DFT results

r²SCAN+rVV10 run on rhombohedral Sr3P2O8(0001) on a rhombohedral aluminum fluoride (0001) substrate finished: work of separation = 0.291 J/m², shortest distance across = 2.58 Å, interface dipole = -0.348 eV
r²SCAN+rVV10 run on cubic TbHg(100) on a B1 potassium fluoride (100) substrate (remark: this method failed a lab check: work of separation) finished: work of separation = 0.790 J/m²
r²SCAN+rVV10 run on andalusite-structured Al2SiO5(101) covered by CuAu(101) (remark: this method failed a lab check: a work of adhesion's change between two substrates) finished: work of separation = 0.640 J/m², work of adhesion (at most twice the metal's surface energy) = 0.641 J/m², contact angle = 123 degrees
r²SCAN+rVV10 run on cubic lead telluride (100) on a B1 magnesium oxide (100) substrate finished: work of separation = 0.412 J/m², shortest distance across = 3.22 Å, interface dipole = 0.446 eV
r²SCAN+rVV10 run on orthorhombic Y3TaO7(110) on a trigonal SrMg2N2(0001) substrate finished: work of separation = 1.68 J/m², shortest distance across = 1.93 Å, interface dipole = 0.71 eV
r²SCAN+rVV10 run on P21/c MoO2(10-1) on P-4m2 AlGaAs2(100) [zincblende (110)] (remark: this method failed a lab check: work of separation) finished: work of separation = 1.03 J/m²
r²SCAN+rVV10 run on tetragonal copper indium diselenide (110) on a tetragonal AlInP2(100) [zincblende (110)] substrate finished: work of separation = 1.64 J/m², shortest distance across = 2.23 Å, interface dipole = -0.08 eV
r²SCAN+rVV10 run on bct indium(101) on a hexagonal scandium diboride (11-20) substrate, fit 3 finished: work of separation = 2.12 J/m², shortest distance across = 2.54 Å, contact potential = 0.181 eV
r²SCAN+rVV10 run on P63/mmc LiO(0001) on R-3c GaF3(01-12) finished: work of separation = 0.54 J/m², shortest distance across = 1.79 Å, interface dipole = -2.80 eV
r²SCAN+rVV10 run on cubic tantalum nitride (100) on a rhombohedral cadmium cyanamide (11-20) substrate (remark: this method failed a lab check: work of separation) finished: work of separation = 1.41 J/m²
r²SCAN+rVV10 run on cubic calcium selenide (100) on a hexagonal perovskite Ba5Ta4O15(0001) substrate finished: work of separation = 0.471 J/m², shortest distance across = 2.27 Å, interface dipole = 1.71 eV
r²SCAN+rVV10 run on trigonal selenium(10-10) on a cubic aluminum arsenide (110) substrate finished: work of separation = 0.556 J/m², shortest distance across = 2.42 Å, interface dipole = -0.277 eV